{"compound": "orthorhombic ordered Mg2.5Zn2.5Pd", "space_group": "No. 71", "method": "r²SCAN", "ΔHf [eV per atom]": -0.31}
{"compound": "orthorhombic rubidium magnesium aluminum hydride RbMgAlH6", "space_group": "No. 74", "method": "r²SCAN", "distance to the convex hull [meV atom⁻¹]": 0.0, "cohesive energy per atom [eV per atom]": 2.51, "density [g/cc]": 2.17}